DFT results

With PBE+D3(BJ), we obtain for a 2D sheet of Zn2NCl [No. 160] (2 layers) a cleavage energy of 0.37 J/m².
Calculations on Ta3In [Pm-3n] with r2SCAN yield a theoretical density of 14.68 g/cm^3, an E_coh of 6.49 eV per atom and a density of states at the Fermi level of 1.60 per eV per atom.
Calculations on a 2D sheet of BP with LDA yield a conduction band minimum below the vacuum level of 4.58 eV.
Calculations on Ba2LaVO6 [No. 36] with PBEsol yield a highest longitudinal piezoelectric stress constant of 0.62 C/m², a piezoelectric charge coefficient d33 along the direction of its maximum of 4.0 pC/N, a piezoelectric voltage coefficient g33 along the direction of its maximum of 28.1 mV m/N, a max. piezoelectric shear coefficient d_shear of 2.8 pC/N, a hydrostatic piezoelectric coefficient dh of 7.2 pC/N and a max. k_t² of 2.2 %.